1. CdCN2 in R-3m: GW (G0W0 from r²SCAN) calculated direct band gap 4.18 eV, quasi-particle pole strength at the valence band top 0.79, quasi-particle pole strength at the conduction band bottom 0.83, calculated band gap including spin-orbit coupling 4.16 eV, calculated minimum direct band gap with spin-orbit coupling 4.16 eV
2. MgGa$_{2}$TiO$_{6}$ in R3, no. 146: DFT-HSE06 calculated direct band gap 5.20 eV, calculated band gap including spin-orbit coupling 5.08 eV
3. MgZrPd$_{2}$Sb$_{2}$ in I$\bar{4}$2d, no. 122: DFT-HSE06 calculated direct band gap 0.53 eV, calculated band gap including spin-orbit coupling 0.50 eV, calculated minimum direct band gap with spin-orbit coupling 0.52 eV
4. LiNi$_{2}$O$_{4}$ in Imma, no. 74: DFT-HSE06 calculated direct band gap 2.43 eV
5. Co$_{10}$Ge$_{3}$O$_{16}$ in R$\bar{3}$m, no. 166: DFT-HSE06 calculated direct band gap 3.27 eV
6. chalcopyrite copper gallium ditelluride in I$\bar{4}$2d, no. 122: DFT-HSE06 calculated direct band gap 1.33 eV, density 5.83 g/cc, energy relative to competing phases -73 meV/atom; vs measured: band gap 1.24 eV (chalcopyrite, direct), density 5.99 g/cm³ (chalcopyrite)
7. CaInP in Pnma: DFT-HSE06 calculated direct band gap 0.52 eV, calculated band gap including spin-orbit coupling 0.41 eV
8. NaPaN$_{2}$ in R$\bar{3}$m, no. 166: DFT-HSE06 calculated direct band gap 3.83 eV, calculated band gap including spin-orbit coupling 3.15 eV, calculated minimum direct band gap with spin-orbit coupling 3.40 eV